PET-OMat-S (machine-learned potential) predicts that Sr2Au2GeSi (space group P4mm) has a lowest zone-center optical phonon frequency (negative if imaginary) of 34.66 cm^-1.

HSE predicts that MgCdZnSe3 (space group P3m1) has a computed minimum direct energy gap of 2.040 eV.

r²SCAN predicts that Bi at the Sn position in SnGaF5 (space group C2/c) (site fraction 1/4) has a total spin magnetic moment of the cell of 1 μ_B and a largest local spin magnetic moment μ_spin of 0.355 μ_B.

r²SCAN+U predicts that Cr3O8 (space group Pnnm) has a 300 K effective density of valence-band states NV of 7.9e+19 per cm³, a spacing between the uppermost valence band and the next one of like spin of 0.00 eV and an energy separation between the spin-up and spin-down valence-band maxima of 0.59 eV.